Within r2SCAN, SnHfO3 (Pm-3m) is found to have a cell volume V (5 atoms) of 69.94 Å³. Within r2SCAN, Ac2NiPdIn (Amm2) is found to have a volume of the conventional unit cell (Z = 2) of 265.8 Å³. Within PET-OMat-S (machine-learned potential), Co₂Fe₂Ni₃ (Imm2) is found to have a volume of the conventional unit cell (Z = 2) of 154.7 Å³. Within HSE06, B7N3P3As (Imm2) is found to have a volume of the unit cell (28 atoms) of 256.9 Å³. Ca₂BrF₃ (Pn-3m) was studied in PBEsol, where its cell volume V (Z = 2) equals 217.8 Å³ and its volume per atom equals 18.15 Å³. Within SCAN, InPd₃ (Pm-3m) is found to have a unit cell volume of 63.31 Å³ and a number of formula units Z of 1. Within r2SCAN, Zn₃Ir (P6₃/mmc) is found to have a unit cell volume (8 atoms) of 108.9 Å³ and a volume per atom of 13.61 Å³. Ni₄Ir (I4/m) was studied in N12, where its unit cell volume (10 atoms) equals 111.6 Å³. Within r2SCAN, Ti₅Te₄ (I4/m) is found to have a unit cell volume (Z = 2) of 402.7 Å³ and a volume per atom of 22.37 Å³. Within HSE06, scandium digermanide (P2₁/m) is found to have a cell volume of 109.9 Å³ and a number of formula units Z of 2. magnesium germanium nitride (I-42d) was studied in WC, where its cell volume (16 atoms) equals 192.9 Å³. zinc-blende aluminium antimonide was studied in PBE+SOC, where its conventional cell volume (Z = 4) equals 242.2 Å³. Within revTPSS, Al₃Ru₂Ti₃ (Pmm2) is found to have a unit cell volume of 117.4 Å³ and a number of formula units Z of 1. Within SG4, AlInS₂ (I4/mcm) is found to have a unit cell volume of 349.3 Å³ and a number of formula units Z of 4. Within PET-OMAD-S (machine-learned potential), Mo₆SbTe₈ (R-3) is found to have a cell volume (hexagonal axes) of 1089 Å³ and a number of atoms in the cell of 45. Ga₅P₃As₂ (I-4m2) was studied in LAK, where its unit cell volume equals 442.3 Å³, its number of formula units Z equals 2 and its volume per atom equals 22.12 Å³.